Computed values

| Formula | Space group | Functional | Result |
|---|---|---|---|
| Al₂Rh₄O₉ | P3̄c1 | HSE06 | volume of the unit cell 294.3 Å³; number of atoms in the cell 30 |
| InGaAl₂Se₆ | R3 | LDA | volume of the unit cell (hexagonal axes) 643.0 Å³; number of formula units Z 3 |
| BaLaNO | R3m | SCAN+rVV10 | volume of the unit cell (hexagonal axes) 236.2 Å³; number of atoms in the cell 12; volume per atom 19.69 Å³ |
| La₂Y₃Mg | P1̄ | r2SCAN | volume of the unit cell (12 atoms) 395.9 Å³ |
| Sr₄Fe₄O₁₁ | I4/mmm | r2SCAN | volume of the unit cell 459.0 Å³; number of formula units Z 2; volume per atom 12.08 Å³ |
| Cd₂HgS₂Se | Cmc2₁ | PBEsol | volume of the unit cell 627.3 Å³; number of formula units Z 4 |
| YCo₂B₂ | I4/mmm | PBE | volume of the unit cell (10 atoms) 118.5 Å³ |
| Sr3Si6N2O12 | P-3 | PBEsol | volume of the unit cell 293.2 Å³; number of formula units Z 1 |
| CsCu₃S₂ | C2/m | PET-OMat-S (machine-learned potential) | volume of the unit cell 476.3 Å³; number of formula units Z 4 |
| Li₆BeGeSi | P6̄m2 | r2SCAN | volume of the unit cell (Z = 1) 121.4 Å³; volume per atom 13.49 Å³ |
| Ga3AlN4 | Pmm2 | PBEsol | volume of the unit cell 89.17 Å³; number of formula units Z 1; volume per atom 11.15 Å³ |
| ordered MgGe₀.₅Sn₀.₅ | I4/mmm | SCAN+rVV10 | volume of the unit cell (8 atoms) 165.7 Å³ |
| Al₁₄P₈Te₉ | P2₁ | r2SCAN | volume of the unit cell 1820 Å³; number of atoms in the cell 62 |
| Cu₃Zn₅ | P4/mmm | r2SCAN | volume of the unit cell (Z = 1) 102.4 Å³ |
| PtAuO₂ | P2/m | r2SCAN | volume of the unit cell 113.1 Å³; number of atoms in the cell 8 |
| BaNa₂GeSSe₃ | Cmm2 | r2SCAN | volume of the unit cell 858.9 Å³; number of atoms in the cell 32 |
| BaEuAg₂Cu₂Ge₄ | C222 | r2SCAN | volume of the unit cell 408.8 Å³; number of formula units Z 2 |
| Ni4AlSi3 | Pmc21 | PBE | volume of the unit cell 199.0 Å³; number of formula units Z 2; volume per atom 12.44 Å³ |
| La₂Ti₂O₇ (lanthanum dititanate) | P2₁ | BLYP | volume of the unit cell (Z = 4) 599.7 Å³ |
| orthorhombic BaI2 | Pnma | rev-vdW-DF2 | volume of the unit cell (Z = 4) 497.2 Å³ |
| MoWGe₂Si₂ | C2/m | r2SCAN | volume of the unit cell (12 atoms) 170.4 Å³; volume per atom 14.20 Å³ |
| α-iron(II) sulfate | - | r²SCAN+U | volume of the unit cell (24 atoms) 279.1 Å³; volume per atom 11.63 Å³ |
| ordered Ga₀.₅Al₀.₅P | P3m1 | PBEsol+D3(BJ) | volume of the unit cell (8 atoms) 160.7 Å³ |
| AgAuCd₂Ga₂Te₆ | P1 | r²SCAN+D4 | volume of the unit cell (Z = 1) 379.2 Å³ |